{"compound": "B2 Cr5 P1", "space_group": "I4/mcm", "system": "(001) slab, top layer half a plane of P, then 2 Cr", "method": "DFT-r2SCAN", "vacuum work function [eV]": 4.64}